Calculated properties

Zr2TiNiPd3As4 in Pm by r2SCAN → D(EF) 0.12 per eV per atom
monoclinic CrPTe3 in C2/m by HSE06 → largest single-site spin moment (m_max) 3.280 μ_B
WZ GaAs by r²SCAN with spin–orbit coupling → valence-band split-off energy 0.33 eV, VB spin splitting 0.00 meV, spin splitting of the conduction band 0.00 meV, coefficient α of the linear-in-k spin splitting in the conduction band 0.11 eV Å
Fe2Ni2Ir in C2/m by r2SCAN → D(EF) 0.56 per eV per atom
BiVO(PO4) in P-1 by r²SCAN+U → effective mass of holes at an angle of 3° to [111] 28 m_0
tetragonal PdAg3Au4 in I4/mmm by r2SCAN → compression modulus 136 GPa
Fm-3m Co2FeAl(110) on top of P4mm BaTiO3(110) by r²SCAN+rVV10 (remark: this method failed a lab check: work of separation) → ideal work of separation (W_sep) 1.19 J m⁻²
YScCuAg in P4mm by r2SCAN → plasma energy 4.21 eV, r.m.s. Fermi speed 4.76 ×10⁵ m/s, ρλ 13.7 ×10⁻¹⁶ Ω m², smallest intraband plasma frequency 3.26 eV, maximum plasma energy ħω_p 4.61 eV, ρλ product along the best axis 11.7 ×10⁻¹⁶ Ω m²